Computed values

compound & symmetry & expt. & method & result \\
\hline
TiSi2 on Si(111) & - & TiSi2 on Si: Schottky barrier for electrons = 0.6 eV ((100) face, n-type Si, polycrystalline silicide), Schottky barrier for holes = 0.51 eV (p-type Si, C54 silicide) & r²SCAN with HSE06 band edges & electron Schottky barrier 0.455 eV; hole Schottky barrier 0.664 eV \\
TiTa₄S₈ & P6₃/mmc, No. 194 & - & DFT-r2SCAN & single-crystal elastic constant C11 219 GPa; single-crystal elastic constant C12 58.3 GPa; single-crystal elastic constant C13 29.3 GPa; single-crystal elastic constant C33 114 GPa; single-crystal elastic constant C44 56.8 GPa \\